{"compound": "ordered Sr1.5Ca0.5NF", "space_group": "R-3m", "method": "SevenNet-0 (machine-learned potential)", "V/N [A^3/atom]": 18.6}
{"compound": "La2O2Se", "space_group": "P-3m1", "system": "(0001) surface plane, outermost layer O, subsurface La", "method": "DFT-r2SCAN", "surface energy γ [J/m²]": 0.91}
{"compound": "Ta5Mo", "space_group": "C2/m", "method": "DFT-r2SCAN", "absorption cross section per particle volume (C_abs/V) for a small sphere immersed in water, 400 to 700 nm [μm²/μm³]": 14, "absorption cross section per particle volume (C_abs/V) for a small sphere immersed in water, 700 to 1350 nm [μm²/μm³]": 5.3}
{"compound": "ordered NaInS1.5Te0.5", "space_group": "C2", "method": "DFT-PBEsol", "shear sound speed (polycrystalline) [km s⁻¹]": 1.465, "Debye temperature (elastic) [K]": 161.0}
{"compound": "C12H13N3O3", "space_group": "P-1", "method": "r2SCAN+rVV10", "slope of Eg versus pressure [meV/GPa]": -89.8, "calculated band gap volume deformation potential [eV]": 1.21, "calculated direct band gap deformation potential ∂Eg,dir/∂ln V [eV]": -0.05, "bulk modulus B [GPa]": 13.5}
{"compound": "Ac2BiH3", "space_group": "C2/m", "method": "DFT-r2SCAN", "me* at 11° from c [mₑ]": 0.32, "me* at 11° from the (100) plane normal [mₑ]": 0.63, "effective mass of electrons along the crystallographic b axis [mₑ]": 0.64}
{"compound": "CdH2Se2O8", "space_group": "P21/c", "method": "DFT-r2SCAN", "H–O nearest-neighbor distance [angstrom]": 0.99, "Se–O nearest-neighbor distance [angstrom]": 1.61, "Cd–O nearest-neighbor distance [angstrom]": 2.25}
{"compound": "PbMgB2O6", "space_group": "R-3", "method": "DFT-r2SCAN", "formation energy relative to the convex hull [meV atom⁻¹]": 0.0, "crystal binding energy relative to isolated atoms [eV atom⁻¹]": 5.64, "ρ_calc [g cm⁻³]": 5.71, "formation energy per atom including spin-orbit coupling [eV atom⁻¹]": -2.219}
{"compound": "PtPdF5", "space_group": "C2/c", "method": "DFT-r2SCAN", "Drude plasma frequency [eV]": 2.33, "RMS Fermi velocity [×10⁵ m/s]": 5.35, "interconnect figure of merit ρλ [×10⁻¹⁶ Ω m²]": 50.3, "min. plasma freq. [eV]": 0.14, "highest plasma frequency ωp in any direction [eV]": 3.53, "ρ × λ (best axis) [×10⁻¹⁶ Ω m²]": 23.0}
{"compound": "Cu3AsS4", "space_group": "I-42m", "system": "electrons in the conduction band", "method": "HSE06 + spin-orbit coupling", "highest power factor normalised by the relaxation time at 300 K [×10¹⁰ W/(m K² s)]": 5.3, "highest power factor normalised by the relaxation time at 600 K [×10¹⁰ W/(m K² s)]": 15, "highest power factor normalised by the relaxation time at 900 K [×10¹⁰ W/(m K² s)]": 27}
{"compound": "Al9LaSr2", "space_group": "R-3m", "method": "DFT-r2SCAN", "resistivity–mean free path product along the worst axis [×10⁻¹⁶ Ω m²]": 23.7}
{"compound": "ZnLaGe", "space_group": "P63/mmc", "method": "DFT-r2SCAN", "resistivity–mean free path product along the worst axis [×10⁻¹⁶ Ω m²]": 88.5}
{"compound": "V2LiO5", "space_group": "Pmn21", "method": "DFT-HSE06", "maximum absolute local magnetic moment on V (atomic-sphere integration) [Bohr magnetons]": 0.68}
{"compound": "LaRuCoAs2", "space_group": "I-4m2", "method": "DFT-HSE06", "V/N [A^3/atom]": 18.0}
{"compound": "Pnma Pd3B(001) on F-43m ZnTe(110)", "method": "r2SCAN+rVV10", "shortest interatomic distance across the interface [angstrom]": 2.47, "potential step due to the interface dipole [eV]": 0.45}
{"compound": "CoPdSi4", "space_group": "R-3m", "system": "neutral Pd vacancy, 24-atom cell, from the pure elements", "method": "rSCAN", "remark": "doubtful: it includes the strain energy of another functional's geometry", "ΔEf [eV]": 2.57}